Within DFT-HSE06, the point defect F_Se in 2H-MoSe₂ (remark: The perfect crystal gains by a distortion that a defect or a carrier set off in another calculation, so it is probably unstable at 0 K, and these numbers are for the undistorted form) is found to have an ε(+1/0) − Ev of 0.52 eV and an Ec − ε(+1/0) of 0.95 eV. Within r2SCAN+rVV10, Mg2CdTe3 (P42/mnm) is found to have a magnetic moment per atom of 0.00 Bohr magnetons per atom. Sr₃ScHf₂O₉ (strontium scandium hafnium oxide) (P-3m1, No. 164) was studied in DFT-HSE06, where its calculated single-spin-channel band gap equals 5.94 eV. Within DFT-r2SCAN, the Ba-Pd-Ga-Sn compound Ba₂Pd₄GaSn₃ (P-4m2, No. 115) is found to have a volume per atom of 23.8 Å3/atom. The (1 0 3) face of Hf-Zn compound Hf₂Zn (I4/mmm, No. 139) (Hf₂Zn-terminated, with Hf₂Zn beneath) was studied in DFT-r2SCAN, where its E_vac − EF equals 4.36 eV. Cu on Zn's site in SrZnOTe (P63mc) was studied in r2SCAN, against HSE06's band edges, where its acceptor charge transition level referenced to the VBM equals 1.00 eV and its depth of the deepest CTL from the closest band edge equals 1.00 eV. Y₂(SO₄)₃ (Pbcn, No. 60) was studied in r2SCAN shifted to the HSE06 gap, where its refractive index at 589 nm for light polarized along a equals 1.55, its nb(589 nm) equals 1.56 and its index of refraction along c at a wavelength of 589 nm equals 1.56. Within DFT-r2SCAN, AlAs (aluminum arsenide) is found to have a largest electro-optic tensor element rij of 1.11 pm/V, a largest EO figure of merit n³r of 26.0 pm/V, a max. EO figure of merit n³r/εr (εr parallel to the field) of 2.55 pm/V and a refr. index of 2.865. In the lab, it shows a refractive index of 3 (at 900 nm). the Sr-Cu-Ga compound SrCu₂Ga (C2/m, No. 12) was studied in vdW-DF2, where its lowest optical phonon frequency at Γ (imaginary shown as negative) equals 39.84 cm^-1. Within r2SCAN+rVV10 with HSE06 band edges, lanthanum aluminate (10-14) (R-3c) on a lanthanum rhodate (100) (Pnma) substrate is found to have a valence band lineup (LaAlO₃ measured from LaRhO₃) of -1.35 eV and a conduction band lineup (LaAlO₃ measured from LaRhO₃) of 1.75 eV. Within r2SCAN+rVV10 with HSE06 band edges, a ruthenium(0001) contact to MoSSe monolayer (Se side down) (remark: this method failed a lab check: a barrier's change between two contacts, against spectra) is found to have an electron barrier height of 0.941 eV and a hole barrier height of 1.007 eV. Within DFT-r2SCAN, the (11-20) face of Ag₃AsSe₃ (R3c, No. 161) (Se-terminated, with half a plane of As and Ag beneath, from the bulk band edges) is found to have a surface EA of 3.87 eV.